Computed values

CaAg2InF8 (P2/m)
functional: DFT (r2SCAN)
V/N: 13.3 Å³ per atom

rhombohedral Hf3O (R-3c)
functional: DFT (r2SCAN)
V/N: 17.1 Å³ per atom